rhombohedral Cs₂F₁₂RbRh₃ (space group R3̄m) by r2SCAN meta-GGA => E_above_hull 0.0 meV/atom, crystal binding energy relative to isolated atoms 3.89 eV atom⁻¹, D_calc 4.78 g/cm^3